Computed values

tetragonal NbAu2Zn3 in P4/mmm by r2SCAN+rVV10 -> cell volume (Z = 1) 93.20 Å³
tetragonal Cs2GeF2Br4 in I4/mmm by DFT-r2SCAN -> unit-cell volume (Z = 2) 587.0 Å³
orthorhombic V3WMn4 in Pmmm by PET-OMat-S (machine-learned potential) -> unit-cell volume (8 atoms) 98.50 Å³
rhombohedral CuInSe2 in R3m by PET-MAD-S 1.6 (machine-learned potential) -> unit cell volume (hexagonal axes, Z = 3) 293.4 Å³, volume per atom 24.45 Å³
Ba2OsRhO6 in R-3 by MACE-MPA-0 (machine-learned potential) -> cell volume V (hexagonal axes, 30 atoms) 418.0 Å³
cubic HgS in I4132 by r2SCAN+rVV10 -> unit cell volume (Z = 24) 1321 Å³
rhombohedral HfSiC2 in R3m by PET-MAD-S 1.6+D3(BJ) (machine-learned potential) -> unit cell volume (hexagonal axes, 12 atoms) 155.7 Å³, volume per atom 12.97 Å³
tetragonal Ni4Rh5Cu in P4/mmm by DFT-PBEsol -> cell volume 121.2 Å³, number of formula units Z 1
rhombohedral TaMo6 in R-3m by DFT-PBEsol -> conventional cell volume (hexagonal axes) 327.8 Å³, number of atoms in the cell 21
cubic CaMgSn in F-43m by DFT-r2SCAN -> unit cell volume (Z = 4) 363.0 Å³
tetragonal Ca2ZnCu11Ge4 in I4/mmm by DFT-HSE06 -> volume of the unit cell 551.5 Å³, number of formula units Z 2
monoclinic Mn3Co2IrSi6 in C2/m by HSE12s -> unit cell volume (Z = 2) 255.2 Å³